Compound, Space group, System, Theory, Result
Sr7Tc8O24, Pm-3m, "double counting: following, bands: pbesol, kelvin: 600", PBEsol+DMFT at 600 K, relative DMFT spectral weight of the magnetic ions at the poorer gap edge (taken as 0 for no gap or a gap set by a wide band) 0.00 %
IrRuCa₂O₆, C2/m, "double counting: fixed, bands: pbesol, kelvin: 600", PBEsol+DMFT at 600 K with a fixed double counting, relative DMFT spectral weight of the magnetic ions at the poorer gap edge (taken as 0 for no gap or a gap set by a wide band) 0.00 %
ZnCo₂Si, Fm3̄m, -, PBEsol+DMFT at 600 K with a fixed double counting, relative DMFT spectral weight of the magnetic ions at the poorer gap edge (taken as 0 for no gap or a gap set by a wide band) 0.00 %
ilmenite cobalt titanate, -, -, r2SCAN+DMFT at 600 K, relative DMFT spectral weight of the magnetic ions at the poorer gap edge (taken as 0 for no gap or a gap set by a wide band) 19 %
V5Ge4, Pnma, -, PBEsol+DMFT at 600 K with a fixed double counting, relative DMFT spectral weight of the magnetic ions at the poorer gap edge (taken as 0 for no gap or a gap set by a wide band) 0.00 %
2H-BaMnO3, P63/mmc, "double counting: following, bands: pbesol, kelvin: 600", PBEsol+DMFT at 600 K with no U on the anions, relative DMFT spectral weight of the magnetic ions at the poorer gap edge (taken as 0 for no gap or a gap set by a wide band) 55 %
Rh₆CoFe₇, R3̄, "double counting: fixed, bands: r2scan, kelvin: 600", r2SCAN+DMFT at 600 K with a fixed double counting, relative DMFT spectral weight of the magnetic ions at the poorer gap edge (taken as 0 for no gap or a gap set by a wide band) 0.00 %; site-averaged persistent magnetic moment μ_Fe in DMFT 2.74 μB
Au₂Ni₃La, P6/mmm, "double counting: fixed, bands: pbesol, kelvin: 600", PBEsol+DMFT at 600 K with a fixed double counting, relative DMFT spectral weight of the magnetic ions at the poorer gap edge (taken as 0 for no gap or a gap set by a wide band) 0.00 %
Rh₂TiYH₁₂, R3̄m, "double counting: fixed, bands: pbesol, kelvin: 600", PBEsol+DMFT at 600 K with a fixed double counting, relative DMFT spectral weight of the magnetic ions at the poorer gap edge (taken as 0 for no gap or a gap set by a wide band) 0.00 %
V₄CuO₁₀, C2/m, "double counting: following, bands: pbesol, kelvin: 600", PBEsol+DMFT at 600 K, relative DMFT spectral weight of the magnetic ions at the poorer gap edge (taken as 0 for no gap or a gap set by a wide band) 0.00 %
FeSi-type chromium monosilicide, -, "double counting: fixed, bands: pbesol, kelvin: 600", PBEsol+DMFT at 600 K with a fixed double counting, relative DMFT spectral weight of the magnetic ions at the poorer gap edge (taken as 0 for no gap or a gap set by a wide band) 0.00 %
FeTe, P63/mmc, "double counting: fixed, bands: pbesol, kelvin: 600", PBEsol+DMFT at 600 K with a fixed double counting, relative DMFT spectral weight of the magnetic ions at the poorer gap edge (taken as 0 for no gap or a gap set by a wide band) 0.00 %; site-averaged persistent magnetic moment μ_Fe in DMFT 2.34 μB